Simulation summary

Mg<sub>3</sub>Zn<sub>2</sub>Ga in P4/mmm by DFT (r2SCAN) => Zn 3d contribution to N(E<sub>F</sub>) in states per eV per Zn atom 0.004, Ga 4s contribution to N(E<sub>F</sub>) in states per eV per Ga atom 0.11, Ga 4p contribution to N(E<sub>F</sub>) in states per eV per Ga atom 0.42
Sr<sub>2</sub>AgFe<sub>2</sub>N<sub>3</sub> in C2/c by DFT (r2SCAN) => energy above the convex hull 18 meV/atom, cohesive energy of the solid 4.32 eV atom⁻¹, density ρ 5.64 g/cm^3
Rb3TlCl6 in P21/c by r2SCAN+rVV10 shifted to the HSE06 gap => E<sub>onset</sub> (direct absorption, α = 1/μm) 3.80 eV, calculated onset–gap separation (E<sub>onset</sub> − E<sub>gap</sub>) 0.23 eV, E<sub>onset</sub> (direct absorption, α = 10/μm) 4.08 eV, α<sub>dir</sub>(589 nm) 0.00 per μm, ideal solar cell efficiency for a 0.5 μm thick absorber with direct absorption only 0.3 %
SrTaS<sub>3</sub> in Pnma by hybrid DFT (HSE06) => calculated band gap 0.0 eV
Nb<sub>2</sub>CN in P6<sub>3</sub>/mmc by DFT (PBEsol) => magnetic moment per atom 0.0 μB/atom
Cr(110) on BaO(001) (rock salt structure) by r2SCAN+rVV10 (remark: this method failed a lab check: a work of adhesion's change between two substrates) => separation work 1.00 J m-2, metal–substrate work of adhesion W<sub>a</sub> (not exceeding 2σ_metal) 1.00 J m-2, equilibrium wetting angle θ<sub>eq</sub> 133 °
KBiSnS3 in P21/m by r2SCAN+rVV10 shifted to the HSE06 gap => n(0) 2.76, electronic dielectric constant 7.64, index of refraction at 589 nm 3.17, birefringence Δn at long wavelengths 0.120, Δn at 589 nm 0.136, E<sub>onset</sub> (direct absorption, α = 1/μm) 2.20 eV
scandium trifluoride in P6<sub>3</sub>22 by DFT (r2SCAN) => shear modulus 30 GPa, Young's modulus of elasticity 64 GPa
LaMgFeSnO<sub>6</sub> in Pc by r2SCAN+U => V<sub>zz</sub> at the Mg nucleus 0.92 ×10²¹ V/m², asymmetry parameter of the electric field gradient at Mg 0.35, magnitude of e²qQ/h at the Mg site 4.42 MHz, highest Mg NQR frequency 1.30 MHz, V<sub>zz</sub> at the La nucleus -15.2 ×10²¹ V/m², asymmetry parameter of the electric field gradient at La 0.27
CrMo<sub>2</sub>Se<sub>2</sub>S<sub>4</sub> in R3m by DFT (r2SCAN) => mean Cr spin magnetic moment including the spin polarization it induces 1.54 μ_B
CsK<sub>2</sub>VF<sub>6</sub> in P2<sub>1</sub>/c by r2SCAN+U shifted to the HSE06 gap => E<sub>onset</sub> (direct absorption, α = 1/μm) 7.28 eV, calculated onset–gap separation (E<sub>onset</sub> − E<sub>gap</sub>) 3.57 eV, E<sub>onset</sub> (direct absorption, α = 10/μm) 7.62 eV, α<sub>dir</sub>(589 nm) 0.00 per μm, ideal solar cell efficiency for a 0.5 μm thick absorber with direct absorption only 0.0 %
CaCuScTe<sub>2</sub>Se in Cmcm by HSE06 + SOC => intrinsic conductivity per unit relaxation time (σ/τ) at T = 600 K 0.00088 ×10¹⁸ per Ω m s, intrinsic conductivity per unit relaxation time (σ/τ) at T = 900 K 0.025 ×10¹⁸ per Ω m s
antimony tritelluride in C2/m, (40-1) surface plane by r2SCAN+rVV10 => surface energy 0.3 J m-2
LiAuGa<sub>2</sub> in Fm-3m, (311) surface plane by DFT (r2SCAN) => vacuum work function 3.9 eV
LuAg<sub>7</sub>O<sub>12</sub> in Im-3 by DFT (r2SCAN) => density ρ 7.852 g/cm^3, ⟨d<sub>NN</sub>⟩ 2.085 Å, lattice constant a 7.800 Å, avg. NN distance at the Lu site (12 neighbors) 2.631 Å
Gd3CuSiS7 in P63, at 600 K by DFT (r2SCAN) => lattice thermal conductivity along the a axis 1.1 W/mK, b-axis lattice thermal conductivity 1.1 W/mK, phonon thermal conductivity parallel to c 1.4 W/mK